Calculations on RaGd2F8 in C2/m with r2SCAN yield a shortest Gd–F distance of 2.29 angstrom and a shortest Ra–F distance of 2.80 angstrom.
With r2SCAN, we obtain for Ra2SiO4 in C2/m, #12 a cell volume per atom of 17.5 Å3/atom.
With r2SCAN+rVV10, we obtain for C14H10CdN6O6 in C2/c a N 2p PDOS per atom integrated over occupied states of 2.9, a N 2p-band center vs. VBM (occupied states) of -5.06 eV, a H 1s PDOS per atom integrated over occupied states of 0.7 and a H 1s-band center vs. VBM (occupied states) of -5.98 eV.
With r2SCAN + SOC, we obtain for MnTi2 in I4/mcm, #140 a spin-only saturation magnetization μ₀M_s of 0.12 T.